First-principles data

1. fcc W: PET-OMAD-S (machine-learned potential) cell volume V (4 atoms) 63.92 Å³
2. Cu2MgSiTe4 (space group I-42m, tetragonal): r²SCAN+rVV10 cell volume V 438.4 Å³, number of formula units Z 2
3. Sb2Se2Te (space group R3m, rhombohedral): rVV10 cell volume V (hexagonal axes) 451.0 Å³, number of atoms in the cell 15
4. As2MgSn (space group P3m1, trigonal): revPBE cell volume V (4 atoms) 120.0 Å³
5. Sc3CoBi (space group P21/m): DFT (r2SCAN) cell volume V 217.7 Å³, number of formula units Z 2
6. Mg3Nb2O8 (space group C2/m, monoclinic): MACE-MPA-0 (machine-learned potential) cell volume V 322.0 Å³, number of atoms in the cell 26
7. CsH2NaPd (space group I4mm, tetragonal): DFT (PBEsol) cell volume V 215.8 Å³, number of atoms in the cell 10, volume per atom 21.58 Å³
8. Al2FeHf2Ir2Ni (space group P-4m2, tetragonal): PET-OMat-S (machine-learned potential) cell volume V 119.3 Å³, number of atoms in the cell 8, volume per atom 14.91 Å³
9. ordered PbZr0.5Ti0.5O3 (space group P4/mmm, tetragonal): DFT (PBE) cell volume V (10 atoms) 135.6 Å³
10. ZrH4 (space group Cmcm): rev-vdW-DF2 cell volume V 199.9 Å³, number of formula units Z 4
11. KNO6S (space group P3, trigonal): DFT (r2SCAN) cell volume V 120.5 Å³, number of formula units Z 1
12. ordered Hf0.5Ti0.5Zr2Ga2 (space group P4/m, tetragonal): DFT (r2SCAN) cell volume V (10 atoms) 193.8 Å³
13. CGeK4S6 (space group P-62m, hexagonal): DFT (PBE) cell volume V (Z = 1) 352.0 Å³
14. Ge2Ni3Pt (space group P4mm, tetragonal): DFT (LDA) cell volume V (Z = 1) 74.64 Å³
15. B2Ge2MgO8 (space group P-1, triclinic): r²SCAN+rVV10 cell volume V 243.9 Å³, number of formula units Z 2
16. AsClSr2 (space group R-3m, rhombohedral): DFT (r2SCAN) cell volume V (hexagonal axes, Z = 3) 375.5 Å³